## Nb2V4O9 (Pbcn)
r2SCAN+U results
shear modulus: 70 GPa
E-modulus: 183 GPa